Computed values

rhombohedral BaPdCuGa in R3m
functional: AM05
density of states within about 0.2 eV of the Fermi level: 0.621 states/eV per atom
mean Fermi velocity: 4.936 10⁵ m/s

RuNi2Al3 in P4/mmm, (101) surface, 8.4 Å film
functional: rMS-RPBEl
density of states within about 0.2 eV of the Fermi level: 0.528 states/eV per atom

orthorhombic Au$_2$SnGeTe$_4$ in Fmm2
functional: optB88-vdW
density of states within about 0.2 eV of the Fermi level: 0.287 states/eV per atom

BaAl2Si2 in I4/mmm, (101) surface, 4.0 Å film
functional: DFT-PBEsol
density of states within about 0.2 eV of the Fermi level: 0.466 states/eV per atom